DFT results

With r2SCAN meta-GGA, we obtain for Zr6Ge2Si9P (P-1) a unit-cell volume of 617.8 Å³ and a number of atoms in the cell of 36.

With r²SCAN+D3, we obtain for Rb4Ge(P2S6)2 (C2/c) a unit cell volume (84 atoms) of 2260 Å³ and a volume per atom of 26.90 Å³.

With DFT (PBEsol), we obtain for CdMg5Sb4 (P-42m) a unit cell volume of 290.3 Å³, a number of formula units Z of 1 and a volume per atom of 29.03 Å³.

Calculations on HfMnFeP2 (F222) with HSE06 hybrid DFT yield a unit-cell volume of 249.9 Å³, a number of formula units Z of 4 and a volume per atom of 12.50 Å³.

Calculations on Pb6S5Se (C2/m) with PET-OMat-S (machine-learned potential) yield a unit cell volume of 661.5 Å³ and a number of atoms in the cell of 24.

With r2SCAN meta-GGA, we obtain for CuGa3As2Se2 (P-4m2) a cell volume V of 178.4 Å³ and a number of formula units Z of 1.

Calculations on InGa2P2As (P1) with PET-OMAD-S+D3(BJ) (machine-learned potential) yield a conventional cell volume of 263.3 Å³, a number of formula units Z of 2 and a volume per atom of 21.94 Å³.

With vdW-DF-cx, we obtain for Li2Mo2O5(SeO3)2 (Pmn21) a unit-cell volume (204 atoms) of 2670 Å³.

With DFT (PBEsol), we obtain for CsYLuF7 (Amm2) a unit cell volume (20 atoms) of 341.9 Å³.

With PET-OMAD-S (machine-learned potential), we obtain for SrZnCuGe2 (I-4m2) a unit cell volume of 187.1 Å³, a number of formula units Z of 2 and a volume per atom of 18.71 Å³.

Calculations on CsAg (Pm-3m) with r2SCAN meta-GGA yield a volume of the unit cell of 87.24 Å³ and a number of formula units Z of 1.

With r2SCAN meta-GGA, we obtain for ScInZr2C4 (Cmmm) a volume of the unit cell (Z = 2) of 211.0 Å³.

With r2SCAN meta-GGA, we obtain for C14H18Br2At2N2 (P-1) a unit cell volume of 506.2 Å³ and a number of formula units Z of 1.

With r2SCAN meta-GGA, we obtain for CsHf6O2(CN2)3F15 (P3m1) a volume of the conventional unit cell of 528.7 Å³ and a number of atoms in the cell of 33.

Calculations on Ta3NbRu2 (C2/m) with MACE-MPA-0 (machine-learned potential) yield a cell volume V of 398.8 Å³, a number of atoms in the cell of 24 and a volume per atom of 16.61 Å³.

With HSE06 hybrid DFT, we obtain for Ba2CaMoO6 (C2/m) a unit cell volume (Z = 2) of 293.3 Å³.